Simulation summary

trigonal YGaI in P-3m1 / r²SCAN+rVV10 / zz component of the Y electric-field-gradient tensor in its principal axis system 0.76 ×10²¹ V/m² / EFG asymmetry parameter η at the Y site 0.00 / zz component of the Ga electric-field-gradient tensor in its principal axis system -1.62 ×10²¹ V/m² / EFG asymmetry parameter η at the Ga site 0.00 / absolute value of eQV_zz/h at the gallium nucleus 6.69 MHz / highest Ga NQR frequency 3.34 MHz
orthorhombic SnTe in Cmcm / r²SCAN+rVV10 / interband contribution to ε2 at 0.5 eV 0.00 / interband contribution to ε2 at 0.75 eV 1.3 / interband contribution to ε2 at 1 eV 17 / interband contribution to ε2 at 1.25 eV 36 / interband contribution to ε2 at 1.5 eV 64 / interband contribution to ε2 at 2 eV 36
hexagonal La2Sc in P-62m / DFT-r2SCAN / net magnetization 0.00 μB/atom
AgHfGeO5 in C2/c / DFT-r2SCAN / nearest-neighbour bond length d(Ge–O) 1.73 Å / nearest-neighbour bond length d(Hf–O) 2.05 Å / nearest-neighbour bond length d(Ag–O) 2.13 Å